First-principles data

formula, symmetry, functional, remark, result
CsSmGeSe4, P212121, vdW-DF-cx, -, cell volume (Z = 4) 856.8 Å³; volume per atom 30.60 Å³
Zr3Pd2PtZn3In3, Imm2, r²SCAN, -, volume of the conventional unit cell (Z = 2) 427.7 Å³
Ga4PAs2Sb, R3m, HSE, -, cell volume V (hexagonal axes) 569.1 Å³; number of formula units Z 3
Cd2ZnS2Se, I-4m2, DFT-LDA, -, volume of the conventional unit cell 274.3 Å³; number of atoms in the cell 12
Tl3AsSe3, R3m, r²SCAN0, -, "unit cell volume (hexagonal axes, 21 atoms) 633.4 Å³"
FrCsTeCl6, F-43m, PET-MAD-S 1.6 (machine-learned potential), -, cell volume V (Z = 4) 1144 Å³
Ni2SiO4 spinel, -, r²SCAN, -, unit-cell volume 520.2 Å³; number of atoms in the cell 56; volume per atom 9.289 Å³
BaCaH4, P-1, r²SCAN, -, volume of the unit cell 182.2 Å³; number of formula units Z 2
RuSi2, Fm-3m, WC, -, unit cell volume (Z = 4) 179.7 Å³; volume per atom 14.97 Å³
L12 LaPd3, Pm-3m, HSE12s, -, cell volume 74.28 Å³; number of atoms in the cell 4; volume per atom 18.57 Å³
Sb2MnFeO6, R3, GGA-PBEsol, not the ground state, "unit cell volume (hexagonal axes, Z = 3) 356.9 Å³"
Ba2Sc2O5, P4/mmm, r²SCAN, -, volume of the conventional unit cell 141.9 Å³; number of formula units Z 1
Ba2CuSi, R3m, r²SCAN, -, volume of the conventional unit cell (hexagonal axes) 445.0 Å³; number of formula units Z 3; volume per atom 37.08 Å³
Ti4CrC5, R-3m, MACE-MPA-0 (machine-learned potential), -, "volume of the unit cell (hexagonal axes, Z = 3) 291.6 Å³"
SiS2, P21/c, optB86b-vdW, -, volume of the conventional unit cell 273.1 Å³; number of formula units Z 4
Pd4Pt2Ge3, Amm2, GGA-PBE, -, unit-cell volume 281.1 Å³; number of atoms in the cell 18